Compound  Space group  System  Method  Remark  Result
Cs5Br4F  I4  -  r2SCAN+rVV10  -  in-plane (ab) electron effective mass 0.41 m_0; c-axis electron effective mass 0.38 m_0
SrCd2As2  P-3m1  -  the RPA on formation and cohesion (on r2SCAN's orbitals)  from grey As  ΔEf^RPA -0.74 eV per atom
K3Bi2InS6  C2/m  -  r2SCAN+rVV10 shifted to the HSE06 gap  -  index of refraction at 589 nm for light polarized perpendicular to the ab-plane 2.62; refractive index at 589 nm for light polarized along a 2.94; index of refraction along b at a wavelength of 589 nm 2.94
yttrium oxyfluoride  Pnma  O on the F site (OF)  HSE  -  transition level ε(0/−) measured from the VBM 1.36 eV; transition level ε(0/−) measured down from the CBM 5.29 eV
In4Al4NAs7  R3m  at 2 GPa  r²SCAN  -  calculated energy gap 0.00 eV
La4RuGa3  Pmm2  -  r²SCAN  -  electric field gradient (EFG) Vzz at ruthenium nuclei -8.18 ×10²¹ V/m²; electric field gradient asymmetry η at the ruthenium nucleus 0.74; absolute value of the nuclear quadrupole coupling constant of ruthenium 91.0 MHz; frequency of the uppermost Ru NQR line 25.1 MHz
Sc2FeRu2Rh3B2  Pbam  -  r²SCAN  -  free-carrier plasma frequency 2.88 eV; Fermi velocity vF (rms) 3.45 ×10⁵ m/s; figure of merit ρ0λ 21.4 ×10⁻¹⁶ Ω m²; lowest Drude plasma frequency 2.11 eV; ωp,max 3.81 eV; resistivity–mean free path product along the best axis 11.9 ×10⁻¹⁶ Ω m²
Na4AlSbO6  C2  -  r²SCAN  -  r2SCAN Eg w/o SOC 4.03 eV
LaRh2Si2  I4/mmm  -  r²SCAN  -  resistivity at room temperature with current parallel to a 33 μΩ cm; resistivity parallel to c at room temperature 15 μΩ cm
C6H4CoN4O2  P212121  -  r2SCAN+rVV10  -  magnetic ordering temperature in the mean-field approximation 56 K; paramagnetic Curie temperature θp 56 K; spin-wave bandwidth 19 meV
La5Sb3  P63/mcm  (10-10) surface plane, Sb termination above La  r2SCAN+rVV10  -  change in distance of the outermost Sb atoms from the slab midplane on relaxation -0.01 angstrom
Ba4TiNb3O12  Im-3m  -  r2SCAN+U  -  volume-normalized absorption cross section of a small nanosphere in water (400–700 nm) 2.9 μm²/μm³; volume-normalized absorption cross section of a small nanosphere in water (700–1350 nm) 43 μm²/μm³